Calculated properties

crystal	symmetry	system	functional	remark	highest power factor over relaxation time (300 K) [×10¹⁰ W/(m K² s)]	highest power factor over relaxation time (600 K) [×10¹⁰ W/(m K² s)]	highest power factor over relaxation time (900 K) [×10¹⁰ W/(m K² s)]
tetragonal copper aluminium disulphide	P-4m2	electrons as charge carriers	r2SCAN + SOC	-	7.5	31	70
trigonal LGS	P3	holes	HSE06 + SOC	The holes are so heavy that they may hop rather than move in bands, which the calculation assumes	11	13	12
beta-Sr2SiO4	P21/c	holes	r2SCAN + SOC	The holes are so heavy that they may hop rather than move in bands, which the calculation assumes	8.1	11	12
cubic ordered In0.75Ga0.25P	P-43m	electrons as charge carriers	r2SCAN + SOC	-	1.9	8.0	22